## Y2MoCrC3 [Cm]
r²SCAN results
energy above the ground-state hull: 30 meV atom⁻¹
E_coh: 6.11 eV atom⁻¹
N(EF): 0.41 per eV per atom
band-structure Sommerfeld coefficient γ_band: 6.72 mJ/(mol K²)
density: 6.02 g/cm^3

## Cu6Al5 [Cmmm]
r²SCAN results
energy above the ground-state hull: 86 meV atom⁻¹
E_coh: 3.91 eV atom⁻¹
N(EF): 0.20 per eV per atom
band-structure Sommerfeld coefficient γ_band: 5.2 mJ/(mol K²)
density: 5.81 g/cm^3

## DyCd2 [P6/mmm]
r²SCAN results
energy above the ground-state hull: 0.0 meV atom⁻¹
N(EF): 0.65 per eV per atom
band-structure Sommerfeld coefficient γ_band: 4.62 mJ/(mol K²)
density: 8.93 g/cm^3

## Mg2IrGe2 [P4/mbm]
r²SCAN results
energy above the ground-state hull: 26 meV atom⁻¹
E_coh: 4.06 eV atom⁻¹
N(EF): 0.15 per eV per atom
band-structure Sommerfeld coefficient γ_band: 1.75 mJ/(mol K²)
density: 7.52 g/cm^3
formation energy per atom including spin-orbit coupling: -0.391 eV atom⁻¹

## LaCu2Al10 [Fmmm]
r²SCAN results
energy above the ground-state hull: 40 meV atom⁻¹
E_coh: 3.88 eV atom⁻¹
N(EF): 0.40 per eV per atom
band-structure Sommerfeld coefficient γ_band: 12.2 mJ/(mol K²)
density: 4.09 g/cm^3

## Sr2Ir3PdGe4 [P-4m2]
r²SCAN results
energy above the ground-state hull: 66 meV atom⁻¹
E_coh: 5.12 eV atom⁻¹
N(EF): 0.62 per eV per atom
band-structure Sommerfeld coefficient γ_band: 14.7 mJ/(mol K²)
density: 10.02 g/cm^3
formation energy per atom including spin-orbit coupling: -0.648 eV atom⁻¹

## Zn2Pt2O7 [Fd-3m]
r²SCAN results
energy above the ground-state hull: 126 meV atom⁻¹
E_coh: 3.94 eV atom⁻¹
N(EF): 0.57 per eV per atom
band-structure Sommerfeld coefficient γ_band: 14.7 mJ/(mol K²)
density: 8.86 g/cm^3
formation energy per atom including spin-orbit coupling: -0.851 eV atom⁻¹

## Rb2Ta3S6 [Cmc21]
r²SCAN results
energy above the ground-state hull: 0.0 meV atom⁻¹
E_coh: 5.32 eV atom⁻¹
N(EF): 0.29 per eV per atom
band-structure Sommerfeld coefficient γ_band: 7.5 mJ/(mol K²)
density: 6.11 g/cm^3
formation energy per atom including spin-orbit coupling: -1.397 eV atom⁻¹

## CaAu3 [P63/mmc]
r²SCAN results
energy above the ground-state hull: 46 meV atom⁻¹
E_coh: 3.66 eV atom⁻¹
N(EF): 0.34 per eV per atom
band-structure Sommerfeld coefficient γ_band: 3.20 mJ/(mol K²)
density: 13.25 g/cm^3
formation energy per atom including spin-orbit coupling: -0.561 eV atom⁻¹

## Nb3Fe8Cu [R3m]
r²SCAN results
energy above the ground-state hull: 54 meV atom⁻¹
E_coh: 5.01 eV atom⁻¹
N(EF): 0.79 per eV per atom
band-structure Sommerfeld coefficient γ_band: 22.3 mJ/(mol K²)
density: 8.29 g/cm^3

## Ca2PdGa3Al4 [P-4m2]
r²SCAN results
energy above the ground-state hull: 78 meV atom⁻¹
E_coh: 3.61 eV atom⁻¹
N(EF): 0.27 per eV per atom
band-structure Sommerfeld coefficient γ_band: 6.5 mJ/(mol K²)
density: 4.30 g/cm^3

## Sr3AgGa [Cmcm]
r2SCAN+rVV10 results
energy above the ground-state hull: 54 meV atom⁻¹
E_coh: 2.67 eV atom⁻¹
N(EF): 0.71 per eV per atom
band-structure Sommerfeld coefficient γ_band: 8.40 mJ/(mol K²)
density: 4.35 g/cm^3

## SrMgAg2 [P63/mmc]
r²SCAN results
energy above the ground-state hull: 17 meV atom⁻¹
E_coh: 2.54 eV atom⁻¹
N(EF): 0.45 per eV per atom
band-structure Sommerfeld coefficient γ_band: 4.28 mJ/(mol K²)
density: 5.21 g/cm^3

## MgZr4C2Bi [P-6m2]
r²SCAN results
energy above the ground-state hull: 78 meV atom⁻¹
E_coh: 5.89 eV atom⁻¹
N(EF): 0.52 per eV per atom
band-structure Sommerfeld coefficient γ_band: 9.84 mJ/(mol K²)
density: 6.79 g/cm^3
formation energy per atom including spin-orbit coupling: -0.632 eV atom⁻¹

## PdPtAuAl [P4mm]
r²SCAN results
energy above the ground-state hull: 26 meV atom⁻¹
E_coh: 4.85 eV atom⁻¹
N(EF): 0.28 per eV per atom
band-structure Sommerfeld coefficient γ_band: 2.60 mJ/(mol K²)
density: 14.34 g/cm^3
formation energy per atom including spin-orbit coupling: -0.630 eV atom⁻¹

## Li7Ge2 [Cmmm]
r²SCAN results
energy above the ground-state hull: 19 meV atom⁻¹
E_coh: 2.43 eV atom⁻¹
N(EF): 0.11 per eV per atom
band-structure Sommerfeld coefficient γ_band: 2.34 mJ/(mol K²)
density: 2.38 g/cm^3
lab value: density = 2.25 g/cm³

## Ti2ZnAl [P4/mmm]
r²SCAN results
energy above the ground-state hull: 1 meV atom⁻¹
E_coh: 3.96 eV atom⁻¹
N(EF): 0.45 per eV per atom
band-structure Sommerfeld coefficient γ_band: 4.24 mJ/(mol K²)
density: 4.94 g/cm^3

## SrIr2Ga3 [Cmcm]
r²SCAN results
energy above the ground-state hull: 0.0 meV atom⁻¹
E_coh: 4.74 eV atom⁻¹
N(EF): 0.35 per eV per atom
band-structure Sommerfeld coefficient γ_band: 4.98 mJ/(mol K²)
density: 10.04 g/cm^3
formation energy per atom including spin-orbit coupling: -0.625 eV atom⁻¹

## La2Rh3Au [R-3m]
r²SCAN results
energy above the ground-state hull: 47 meV atom⁻¹
E_coh: 5.32 eV atom⁻¹
N(EF): 0.65 per eV per atom
band-structure Sommerfeld coefficient γ_band: 9.18 mJ/(mol K²)
density: 11.16 g/cm^3
formation energy per atom including spin-orbit coupling: -0.736 eV atom⁻¹

## hexagonal FeNiGe
r²SCAN results
energy above the ground-state hull: 52 meV atom⁻¹
E_coh: 4.53 eV atom⁻¹
N(EF): 0.47 per eV per atom
band-structure Sommerfeld coefficient γ_band: 3.30 mJ/(mol K²)
density: 8.54 g/cm^3

## Y2NiGa [P21/m]
r²SCAN results
energy above the ground-state hull: 43 meV atom⁻¹
E_coh: 4.46 eV atom⁻¹
N(EF): 0.68 per eV per atom
band-structure Sommerfeld coefficient γ_band: 6.36 mJ/(mol K²)
density: 5.82 g/cm^3

## Ag2AuZn6 [C2/c]
r²SCAN results
energy above the ground-state hull: 69 meV atom⁻¹
E_coh: 2.04 eV atom⁻¹
N(EF): 0.25 per eV per atom
band-structure Sommerfeld coefficient γ_band: 5.31 mJ/(mol K²)
density: 9.74 g/cm^3
formation energy per atom including spin-orbit coupling: -0.044 eV atom⁻¹

## Pt2AuIn4 [R-3m]
r²SCAN results
energy above the ground-state hull: 32 meV atom⁻¹
E_coh: 3.98 eV atom⁻¹
N(EF): 0.39 per eV per atom
band-structure Sommerfeld coefficient γ_band: 6.51 mJ/(mol K²)
density: 11.43 g/cm^3
formation energy per atom including spin-orbit coupling: -0.486 eV atom⁻¹

## BaMgAu2Al2 [P-3m1]
r²SCAN results
energy above the ground-state hull: 0.0 meV atom⁻¹
E_coh: 3.59 eV atom⁻¹
N(EF): 0.35 per eV per atom
band-structure Sommerfeld coefficient γ_band: 4.98 mJ/(mol K²)
density: 7.27 g/cm^3
formation energy per atom including spin-orbit coupling: -0.647 eV atom⁻¹

## LiPdPb [P63/mmc]
r²SCAN results
energy above the ground-state hull: 20 meV atom⁻¹
E_coh: 3.25 eV atom⁻¹
N(EF): 0.33 per eV per atom
band-structure Sommerfeld coefficient γ_band: 2.31 mJ/(mol K²)
density: 9.45 g/cm^3
formation energy per atom including spin-orbit coupling: -0.407 eV atom⁻¹

## Y6Si2PTe3 [C2/m]
r2SCAN+rVV10 results
energy above the ground-state hull: 2 meV atom⁻¹
E_coh: 5.39 eV atom⁻¹
N(EF): 0.20 per eV per atom
band-structure Sommerfeld coefficient γ_band: 5.8 mJ/(mol K²)
density: 5.20 g/cm^3
formation energy per atom including spin-orbit coupling: -1.491 eV atom⁻¹

## ScZr3Pd4 [I4/mmm]
r²SCAN results
energy above the ground-state hull: 77 meV atom⁻¹
E_coh: 5.35 eV atom⁻¹
N(EF): 0.82 per eV per atom
band-structure Sommerfeld coefficient γ_band: 15.36 mJ/(mol K²)
density: 8.38 g/cm^3

## Hg2PaCl5 [I4/mmm]
r2SCAN+rVV10 results
energy above the ground-state hull: 67 meV atom⁻¹
E_coh: 3.42 eV atom⁻¹
N(EF): 0.65 per eV per atom
band-structure Sommerfeld coefficient γ_band: 12.16 mJ/(mol K²)
density: 5.32 g/cm^3
formation energy per atom including spin-orbit coupling: -1.550 eV atom⁻¹

## Mn3SbTe3 [P63/m]
r2SCAN+rVV10 results
energy above the ground-state hull: 127 meV atom⁻¹
E_coh: 3.32 eV atom⁻¹
N(EF): 0.34 per eV per atom
band-structure Sommerfeld coefficient γ_band: 5.53 mJ/(mol K²)
density: 5.91 g/cm^3
formation energy per atom including spin-orbit coupling: -0.356 eV atom⁻¹

## WMoTeSeS2 [P3m1]
r2SCAN+rVV10 results
energy above the ground-state hull: 95 meV atom⁻¹
E_coh: 4.92 eV atom⁻¹
N(EF): 0.05 per eV per atom
band-structure Sommerfeld coefficient γ_band: 0.72 mJ/(mol K²)
density: 7.46 g/cm^3
formation energy per atom including spin-orbit coupling: -0.614 eV atom⁻¹

## Ba2AuIn4Ge3 [P-4m2]
r²SCAN results
energy above the ground-state hull: 73 meV atom⁻¹
E_coh: 3.32 eV atom⁻¹
N(EF): 0.33 per eV per atom
band-structure Sommerfeld coefficient γ_band: 7.8 mJ/(mol K²)
density: 7.08 g/cm^3
formation energy per atom including spin-orbit coupling: -0.454 eV atom⁻¹

## LaFeSiN [P4/nmm]
r²SCAN results
energy above the ground-state hull: 0.0 meV atom⁻¹
E_coh: 5.54 eV atom⁻¹
N(EF): 0.26 per eV per atom
band-structure Sommerfeld coefficient γ_band: 2.48 mJ/(mol K²)
density: 6.32 g/cm^3